Simulation summary

the Si1−xGex (x = 0.84375)/Si1−xGex (x = 0.5) heterojunction on a (001) Si0.5Ge0.5 substrate was studied in HSE06 + spin-orbit coupling, where its electron barrier from Si0.15625Ge0.84375 into Si0.5Ge0.5 equals -0.188 eV, its hole barrier from Si0.15625Ge0.84375 into Si0.5Ge0.5 equals 0.361 eV, its theoretical band gap E_g of Si0.15625Ge0.84375 equals 0.794 eV and its theoretical band gap E_g of Si0.5Ge0.5 equals 0.968 eV.
the AlxGa1−xAs (x = 0.1875)/InxAl1−xAs (x = 0.5625) heterojunction on a (001) In0.25Ga0.75As substrate was studied in HSE06 + spin-orbit coupling, where its electron barrier from Al0.1875Ga0.8125As into In0.5625Al0.4375As equals -0.035 eV, its hole barrier from Al0.1875Ga0.8125As into In0.5625Al0.4375As equals 0.100 eV, its theoretical band gap E_g of Al0.1875Ga0.8125As equals 1.272 eV and its theoretical band gap E_g of In0.5625Al0.4375As equals 1.337 eV.
Within HSE06 + spin-orbit coupling, the InxGa1−xP (x = 0.75)/InP heterojunction on a (001) InP substrate is found to have an electron barrier from In0.75Ga0.25P into InP of -0.042 eV, a hole barrier from In0.75Ga0.25P into InP of 0.089 eV, a theoretical band gap E_g of In0.75Ga0.25P of 1.337 eV and a theoretical band gap E_g of InP of 1.384 eV.
Within HSE06 + spin-orbit coupling, the In0.25Ga0.75As0.25Sb0.75/In0.0625Al0.5625Ga0.375As0.5Sb0.5 heterojunction on a (001) GaSb substrate is found to have an electron barrier from In0.25Ga0.75As0.25Sb0.75 into In0.0625Al0.5625Ga0.375As0.5Sb0.5 of 0.404 eV, a hole barrier from In0.25Ga0.75As0.25Sb0.75 into In0.0625Al0.5625Ga0.375As0.5Sb0.5 of 0.338 eV, a theoretical band gap E_g of In0.25Ga0.75As0.25Sb0.75 of 0.323 eV and a theoretical band gap E_g of In0.0625Al0.5625Ga0.375As0.5Sb0.5 of 1.06 eV.
Within a dielectric-dependent hybrid + spin-orbit coupling, the β-Al0.75In0.5Ga0.75O3/β-(AlxGa1−x)2O3 (x = 0.125) heterojunction on a (001) β-Al0.25Ga1.75O3 substrate is found to have an electron barrier from β-Al0.75In0.5Ga0.75O3 into β-Al0.25Ga1.75O3 of 0.162 eV, a theoretical band gap E_g of β-Al0.75In0.5Ga0.75O3 of 4.993 eV and a theoretical band gap E_g of β-Al0.25Ga1.75O3 of 5.297 eV.
the InAs1−xPx (x = 0.9375)/In0.625Ga0.375As0.875P0.125 heterojunction on a (001) InP substrate was studied in HSE06 + spin-orbit coupling, where its electron barrier from InAs0.0625P0.9375 into In0.625Ga0.375As0.875P0.125 equals -0.291 eV, its hole barrier from InAs0.0625P0.9375 into In0.625Ga0.375As0.875P0.125 equals -0.359 eV, its theoretical band gap E_g of InAs0.0625P0.9375 equals 1.31 eV and its theoretical band gap E_g of In0.625Ga0.375As0.875P0.125 equals 0.659 eV.
the In0.375Al0.25Ga0.375As0.1875Sb0.8125/InxAl1−xAs (x = 0.5) heterojunction on a (001) InAs0.625P0.375 substrate was studied in HSE06 + spin-orbit coupling, where its electron barrier from In0.375Al0.25Ga0.375As0.1875Sb0.8125 into In0.5Al0.5As equals -0.289 eV, its hole barrier from In0.375Al0.25Ga0.375As0.1875Sb0.8125 into In0.5Al0.5As equals 0.785 eV, its theoretical band gap E_g of In0.375Al0.25Ga0.375As0.1875Sb0.8125 equals 0.692 eV and its theoretical band gap E_g of In0.5Al0.5As equals 1.188 eV.
the MgS1−xTex (x = 0.125)/ZnSe1−xTex (x = 0.1875) heterojunction on a (001) GaAs substrate was studied in HSE06 + spin-orbit coupling, where its electron barrier from MgS0.875Te0.125 into ZnSe0.8125Te0.1875 equals -0.402 eV, its hole barrier from MgS0.875Te0.125 into ZnSe0.8125Te0.1875 equals -0.992 eV, its theoretical band gap E_g of MgS0.875Te0.125 equals 3.401 eV and its theoretical band gap E_g of ZnSe0.8125Te0.1875 equals 2.006 eV.
the In0.75Al0.125Ga0.125As0.1875P0.8125/InxAl1−xAs (x = 0.5) heterojunction on a (001) In0.625Al0.375As substrate was studied in HSE06 + spin-orbit coupling, where its electron barrier from In0.75Al0.125Ga0.125As0.1875P0.8125 into In0.5Al0.5As equals 0.111 eV, its hole barrier from In0.75Al0.125Ga0.125As0.1875P0.8125 into In0.5Al0.5As equals -0.0561 eV, its theoretical band gap E_g of In0.75Al0.125Ga0.125As0.1875P0.8125 equals 1.30 eV and its theoretical band gap E_g of In0.5Al0.5As equals 1.35 eV.
Within HSE06 + spin-orbit coupling, the InxGa1−xAs (x = 0.4375)/AlAs heterojunction on a (001) GaAs substrate is found to have an electron barrier from In0.4375Ga0.5625As into AlAs of 0.453 eV, a hole barrier from In0.4375Ga0.5625As into AlAs of 0.734 eV, a theoretical band gap E_g of In0.4375Ga0.5625As of 0.784 eV and a theoretical band gap E_g of AlAs of 1.97 eV.
Within HSE06 + spin-orbit coupling, the GaAs/In0.4375Ga0.5625As0.3125P0.6875 heterojunction on a (001) GaAs substrate is found to have an electron barrier from GaAs into In0.4375Ga0.5625As0.3125P0.6875 of 0.0342 eV, a hole barrier from GaAs into In0.4375Ga0.5625As0.3125P0.6875 of 0.227 eV, a theoretical band gap E_g of GaAs of 1.30 eV and a theoretical band gap E_g of In0.4375Ga0.5625As0.3125P0.6875 of 1.57 eV.
the GaSb/In0.1875Al0.0625Ga0.75Sb heterojunction on a (001) GaSb substrate was studied in HSE06 + spin-orbit coupling, where its electron barrier from GaSb into In0.1875Al0.0625Ga0.75Sb equals -0.0341 eV, its hole barrier from GaSb into In0.1875Al0.0625Ga0.75Sb equals -0.0408 eV, its theoretical band gap E_g of GaSb equals 0.589 eV and its theoretical band gap E_g of In0.1875Al0.0625Ga0.75Sb equals 0.514 eV.
Si0.25Ge0.75/Si0.75Ge0.25 on Si0.75Ge0.25(001) was studied in HSE06 + spin-orbit coupling, where its electron barrier from Si0.25Ge0.75 into Si0.75Ge0.25 equals -0.227 eV, its hole barrier from Si0.25Ge0.75 into Si0.75Ge0.25 equals 0.519 eV, its theoretical band gap E_g of Si0.25Ge0.75 equals 0.728 eV and its theoretical band gap E_g of Si0.75Ge0.25 equals 1.02 eV.
Si0.25Ge0.75/Si0.5Ge0.5 on Ge(001) was studied in HSE06 + spin-orbit coupling, where its electron barrier from Si0.25Ge0.75 into Si0.5Ge0.5 equals -0.258 eV, its hole barrier from Si0.25Ge0.75 into Si0.5Ge0.5 equals 0.138 eV, its theoretical band gap E_g of Si0.25Ge0.75 equals 0.788 eV and its theoretical band gap E_g of Si0.5Ge0.5 equals 0.668 eV.
Within HSE06 + spin-orbit coupling, GaAs0.8125Sb0.1875/In0.3125Al0.6875As on GaAs(001) is found to have an electron barrier from GaAs0.8125Sb0.1875 into In0.3125Al0.6875As of 0.207 eV, a hole barrier from GaAs0.8125Sb0.1875 into In0.3125Al0.6875As of 0.558 eV, a theoretical band gap E_g of GaAs0.8125Sb0.1875 of 0.989 eV and a theoretical band gap E_g of In0.3125Al0.6875As of 1.754 eV.
Within a dielectric-dependent hybrid + spin-orbit coupling, β-Al0.5Ga1.5O3/β-Al1.5Ga0.5O3 on β-Al1.5Ga0.5O3(010) is found to have an electron barrier from β-Al0.5Ga1.5O3 into β-Al1.5Ga0.5O3 of 1.09 eV, a theoretical band gap E_g of β-Al0.5Ga1.5O3 of 5.74 eV and a theoretical band gap E_g of β-Al1.5Ga0.5O3 of 7.06 eV.
Within HSE06 + spin-orbit coupling, the GaSb/In0.9375Al0.0625As0.4375Sb0.5625 heterojunction on a (001) GaSb substrate is found to have an electron barrier from GaSb into In0.9375Al0.0625As0.4375Sb0.5625 of -0.536 eV, a hole barrier from GaSb into In0.9375Al0.0625As0.4375Sb0.5625 of 0.0779 eV, a theoretical band gap E_g of GaSb of 0.589 eV and a theoretical band gap E_g of In0.9375Al0.0625As0.4375Sb0.5625 of 0.131 eV.
the Al0.1875Ga0.8125As0.4375Sb0.5625/InxGa1−xAs (x = 0.375) heterojunction on a (001) InP substrate was studied in HSE06 + spin-orbit coupling, where its electron barrier from Al0.1875Ga0.8125As0.4375Sb0.5625 into In0.375Ga0.625As equals -0.668 eV, its hole barrier from Al0.1875Ga0.8125As0.4375Sb0.5625 into In0.375Ga0.625As equals 0.307 eV, its theoretical band gap E_g of Al0.1875Ga0.8125As0.4375Sb0.5625 equals 0.962 eV and its theoretical band gap E_g of In0.375Ga0.625As equals 0.602 eV.
the β-(AlxGa1−x)2O3 (x = 0.125)/β-(AlxIn1−x)2O3 (x = 0.75) heterojunction on a (−201) β-Al1.5In0.5O3 substrate was studied in a dielectric-dependent hybrid + spin-orbit coupling, where its electron barrier from β-Al0.25Ga1.75O3 into β-Al1.5In0.5O3 equals 0.842 eV, its theoretical band gap E_g of β-Al0.25Ga1.75O3 equals 5.207 eV and its theoretical band gap E_g of β-Al1.5In0.5O3 equals 6.111 eV.
Within HSE06 + spin-orbit coupling, the Cd0.4375Mg0.5625S0.4375Se0.5625/InxGa1−xAs (x = 0.6875) heterojunction on a (110) Cd0.125Mg0.875Se substrate (remark: this method failed a lab check: barrier for electrons) is found to have an electron barrier from Cd0.4375Mg0.5625S0.4375Se0.5625 into In0.6875Ga0.3125As of -0.671 eV.
the SrxCa1−xSnO3 (x = 0.5)/KTaxNb1−xO3 (x = 0.5) heterojunction on a (001) SrTiO3 substrate was studied in a dielectric-dependent hybrid + spin-orbit coupling (remark: this method failed a lab check: barrier for electrons), where its electron barrier from Sr0.5Ca0.5SnO3 into KTa0.5Nb0.5O3 equals -1.107 eV.
the BaHfxTi1−xO3 (x = 0.5)/LaxY1−xScO3 (x = 0.5) heterojunction on a (001) BaHf0.5Ti0.5O3 substrate was studied in a dielectric-dependent hybrid + spin-orbit coupling (remark: this method failed a lab check: barrier for electrons), where its electron barrier from BaHf0.5Ti0.5O3 into La0.5Y0.5ScO3 equals 1.944 eV.
Within HSE06 + spin-orbit coupling, the AlxGa1−xP (x = 0.125)/AlxGa1−xP (x = 0.4375) heterojunction on a (001) Al0.4375Ga0.5625P substrate is found to have an electron barrier from Al0.125Ga0.875P into Al0.4375Ga0.5625P of -0.177 eV, a hole barrier from Al0.125Ga0.875P into Al0.4375Ga0.5625P of 0.189 eV, a theoretical band gap E_g of Al0.125Ga0.875P of 2.22 eV and a theoretical band gap E_g of Al0.4375Ga0.5625P of 2.23 eV.
Within HSE06 + spin-orbit coupling, the Hg0.6875Mg0.3125Se0.1875Te0.8125/CdTe heterojunction on a (001) CdTe substrate is found to have an electron barrier from Hg0.6875Mg0.3125Se0.1875Te0.8125 into CdTe of 0.671 eV, a hole barrier from Hg0.6875Mg0.3125Se0.1875Te0.8125 into CdTe of 0.148 eV, a theoretical band gap E_g of Hg0.6875Mg0.3125Se0.1875Te0.8125 of 0.448 eV and a theoretical band gap E_g of CdTe of 1.27 eV.